DFT results

According to r2SCAN, UNpO5 (space group C2/c) has an electron effective mass of 4.10 electron masses.
According to r2SCAN, YThH4 (space group P4/mmm) has a calculated band gap of 0.00 eV.
At the r²SCAN+rVV10 level, Rb2AuAs (space group Cmcm) shows a magnetic moment of 0.00 μB per atom.
At the r2SCAN level, calcium lanthanum sulfide (CaLa2S4) (space group I-42d) shows a strongest infrared line of 196 cm-1, a strongest infrared line's intensity of 762 km/mol, a total infrared intensity of 3938 km/mol and a highest polar longitudinal frequency of 314 cm-1.